{"compound": "Y2S3", "space_group": "Pnma", "system": "interstitial Li", "method": "r2SCAN with HSE06 band edges", "(+/0) donor level above the valence band [eV]": 1.43, "(+/0) donor level below the conduction band [eV]": 0.02}
{"compound": "Al2BP3", "space_group": "Imm2", "system": "+0.75% biaxial strain in the (001) plane", "method": "SOGGA11", "average volume per atom [Å^3/atom]": 17.2}
{"compound": "orthorhombic Ta₂NiRh₂", "space_group": "Cmc2₁", "method": "r²SCAN", "Vzz(Ni) [×10²¹ V/m²]": 1.07, "Ni quadrupolar asymmetry parameter ηQ": 0.50, "size of the Ni NMR quadrupolar coupling CQ [MHz]": 4.20, "Ni NQR frequency ν_NQR (highest line) [MHz]": 2.18}
{"compound": "La3Fe2N6", "space_group": "I4/mmm", "method": "r²SCAN", "distance between the nearest iron and nitrogen atoms [Å]": 1.82, "distance between the nearest lanthanum and nitrogen atoms [Å]": 2.54}
{"compound": "hexagonal CsGdTeS", "space_group": "P6̄m2", "method": "r2SCAN+rVV10", "ΔE_hull [meV per atom]": 33, "atomisation energy per atom [eV/atom]": 4.52, "volumetric mass density [g/cm^3]": 5.51, "formation energy per atom including spin-orbit coupling [eV/atom]": -1.857}
{"compound": "V2Cu3Ni3", "space_group": "Pmmm", "system": "+2.4% uniaxial strain along [010]", "method": "GGA-PBEsol", "maximum distance from Cu to its first-shell neighbors [Å]": 2.651, "average transverse strain [%]": -0.974}
{"compound": "hexagonal La₃Ni₂PdSn₃", "space_group": "P6̄2m", "method": "r²SCAN", "mean imaginary dielectric constant ε₂ due to interband transitions at wavelengths of 800 to 2500 nm": 30}
{"compound": "rhombohedral Sn₄P₃", "space_group": "R3̄m", "method": "r²SCAN", "average net Bader charge per Sn atom [e]": 0.73, "average net Bader charge per P atom [e]": -0.97}